{"compound": "trigonal TiWC (titanium tungsten carbide)", "space_group": "P3m1, #156", "method": "r²SCAN", "density of states N(E) averaged over approximately EF ± 0.2 eV [states/eV per atom]": 0.243, "mean Fermi speed [10⁵ m/s]": 2.333, "Hill-averaged shear modulus GH [GPa]": 131.4, "Young's modulus (Voigt–Reuss–Hill average) [GPa]": 337.0, "elastic stiffness c11 [GPa]": 473.1, "elastic stiffness c12 [GPa]": 173.7}
{"compound": "shandite-type Ni₃Sn₂S₂", "space_group": "R3̄m, #166", "system": "(0001) biaxial strain, ε = +1.5%", "method": "PBE", "density of states N(E) averaged over approximately EF ± 0.2 eV [states/eV per atom]": 0.484}
{"compound": "tetragonal TiVC₂ (titanium vanadium carbide)", "space_group": "P4/mmm, #123", "method": "PBEsol", "density of states N(E) averaged over approximately EF ± 0.2 eV [states/eV per atom]": 0.408, "mean Fermi speed [10⁵ m/s]": 4.461, "Hill-averaged shear modulus GH [GPa]": 217.4, "Young's modulus (Voigt–Reuss–Hill average) [GPa]": 524.0, "elastic stiffness c11 [GPa]": 570.4, "elastic stiffness c12 [GPa]": 191.7}
{"compound": "Hf3ZrCN3", "space_group": "Pmm2", "system": "-2% biaxial strain in the (001) plane", "method": "PBE", "density of states N(E) averaged over approximately EF ± 0.2 eV [states/eV per atom]": 0.272, "strain-induced change in total energy [meV per atom]": 16.68, "mean in-plane stress (negative in compression) [GPa]": -11.55}
{"compound": "CsCl-type TiRu", "system": "(001) biaxial strain, ε = +0.5%", "method": "PBE+rVV10L", "density of states N(E) averaged over approximately EF ± 0.2 eV [states/eV per atom]": 0.271, "mean Fermi speed [10⁵ m/s]": 6.355, "ħω_p (directional average) [eV]": 4.740, "unscreened plasma energy in the basal plane [eV]": 4.748, "intraband plasma frequency ωp (E ∥ c) [eV]": 4.723, "⟨ρλ⟩ (orientational average) [10⁻¹⁶ Ω m²]": 15.42}
{"compound": "Bi-I", "system": "pressurized to 4 GPa", "method": "LDA", "remark": "doubtful", "density of states N(E) averaged over approximately EF ± 0.2 eV [states/eV per atom]": 0.052}
{"compound": "Mo2TaC2N", "space_group": "P-3m1", "system": "on the lattice of Hf2TaC2N", "method": "r²SCAN", "density of states N(E) averaged over approximately EF ± 0.2 eV [states/eV per atom]": 0.578, "ħω_p (directional average) [eV]": 5.148, "unscreened plasma energy in the basal plane [eV]": 5.633, "intraband plasma frequency ωp (E ∥ c) [eV]": 4.008, "⟨ρλ⟩ (orientational average) [10⁻¹⁶ Ω m²]": 9.052, "basal-plane resistivity scaling figure of merit (ρ0λ) [10⁻¹⁶ Ω m²]": 7.566}
{"compound": "sudburyite (PdSb)", "system": "(0001) biaxial strain, ε = +1%", "method": "PBE+rVV10L", "density of states N(E) averaged over approximately EF ± 0.2 eV [states/eV per atom]": 0.477, "mean Fermi speed [10⁵ m/s]": 7.817, "strain-induced change in total energy [meV per atom]": 2.210, "mean in-plane stress (negative in compression) [GPa]": 1.566}
{"compound": "hexagonal Nb-Cu compound NbCu", "space_group": "P6₃/mmc, #194", "method": "PW91", "remark": "doubtful", "density of states N(E) averaged over approximately EF ± 0.2 eV [states/eV per atom]": 0.671, "mean Fermi speed [10⁵ m/s]": 2.674}
{"compound": "hexagonal TiMoAlC (titanium molybdenum aluminum carbide)", "space_group": "P6₃mc, #186", "method": "PBEsol", "density of states N(E) averaged over approximately EF ± 0.2 eV [states/eV per atom]": 0.429, "Hill-averaged shear modulus GH [GPa]": 129.1, "Young's modulus (Voigt–Reuss–Hill average) [GPa]": 311.3, "elastic stiffness c11 [GPa]": 342.6, "elastic stiffness c12 [GPa]": 79.33, "elastic stiffness c13 [GPa]": 106.7}
{"compound": "CuNi2Si", "space_group": "Fm-3m", "method": "WC", "density of states N(E) averaged over approximately EF ± 0.2 eV [states/eV per atom]": 0.523, "mean Fermi speed [10⁵ m/s]": 5.985}
{"compound": "CsCl-type MgPd", "space_group": "Pm-3m", "system": "-1% biaxial strain in the (001) plane", "method": "MS2", "density of states N(E) averaged over approximately EF ± 0.2 eV [states/eV per atom]": 0.401, "mean in-plane stress (negative in compression) [GPa]": 2.124}
{"compound": "tetragonal Nb-Ga compound NbGa₃", "space_group": "I4/mmm, #139", "method": "PBEsol", "density of states N(E) averaged over approximately EF ± 0.2 eV [states/eV per atom]": 0.160, "mean Fermi speed [10⁵ m/s]": 3.505, "ħω_p (directional average) [eV]": 2.303, "unscreened plasma energy in the basal plane [eV]": 2.217, "intraband plasma frequency ωp (E ∥ c) [eV]": 2.465, "⟨ρλ⟩ (orientational average) [10⁻¹⁶ Ω m²]": 44.74}
{"compound": "cubic Laves phase ZrMo₂", "system": "pressurized to 2.5 GPa", "method": "vdW-DF-C09", "density of states N(E) averaged over approximately EF ± 0.2 eV [states/eV per atom]": 0.545}
{"compound": "cubic SbIn", "space_group": "Pm3̄m, #221", "system": "constrained to the RhIn lattice", "method": "PBE", "density of states N(E) averaged over approximately EF ± 0.2 eV [states/eV per atom]": 0.402, "mean Fermi speed [10⁵ m/s]": 16.25, "ħω_p (directional average) [eV]": 14.21, "⟨ρλ⟩ (orientational average) [10⁻¹⁶ Ω m²]": 4.447}
{"compound": "tetragonal LaCu₂Si₂ (lanthanum copper silicide)", "space_group": "I4/mmm, #139", "method": "PW91", "density of states N(E) averaged over approximately EF ± 0.2 eV [states/eV per atom]": 0.290}
{"compound": "tetragonal Nb-Ru-Rh-Cu compound NbRuRhCu", "space_group": "P4mm, #99", "system": "constrained to the NbRuRhAl lattice", "method": "PBE", "density of states N(E) averaged over approximately EF ± 0.2 eV [states/eV per atom]": 0.640, "mean Fermi speed [10⁵ m/s]": 3.490}
{"compound": "tetragonal NbSiAs", "space_group": "P4/nmm, #129", "system": "pressurized to 4 GPa", "method": "LDA", "density of states N(E) averaged over approximately EF ± 0.2 eV [states/eV per atom]": 0.191}
{"compound": "CaCuO2", "space_group": "P4/mmm", "method": "PBEsol", "density of states N(E) averaged over approximately EF ± 0.2 eV [states/eV per atom]": 0.174, "mean Fermi speed [10⁵ m/s]": 6.742}
{"compound": "trigonal Ni-Sn compound NiSn₂", "space_group": "P3̄m1, #164", "method": "r²SCAN", "density of states N(E) averaged over approximately EF ± 0.2 eV [states/eV per atom]": 0.392, "mean Fermi speed [10⁵ m/s]": 9.615}
{"compound": "B1 ScSb", "system": "pressurized to 1.5 GPa", "method": "BLYP", "density of states N(E) averaged over approximately EF ± 0.2 eV [states/eV per atom]": 0.171, "mean Fermi speed [10⁵ m/s]": 6.032}
{"compound": "gamma-TiAl", "space_group": "P4/mmm, #123", "system": "(001) biaxial strain, ε = -1.5%", "method": "revPBE", "density of states N(E) averaged over approximately EF ± 0.2 eV [states/eV per atom]": 0.907, "mean Fermi speed [10⁵ m/s]": 3.749, "strain-induced change in total energy [meV per atom]": 4.028, "mean in-plane stress (negative in compression) [GPa]": -2.777}
{"compound": "TiRuCN", "space_group": "P3m1", "system": "on the lattice of TiNbCN", "method": "WC", "density of states N(E) averaged over approximately EF ± 0.2 eV [states/eV per atom]": 0.480, "mean Fermi speed [10⁵ m/s]": 3.255}
{"compound": "cubic Li-Rh-In compound Li₂RhIn", "space_group": "F4̄3m, #216", "system": "constrained to the Li₂AgIn lattice", "method": "PBEsol", "density of states N(E) averaged over approximately EF ± 0.2 eV [states/eV per atom]": 0.399, "mean Fermi speed [10⁵ m/s]": 6.814}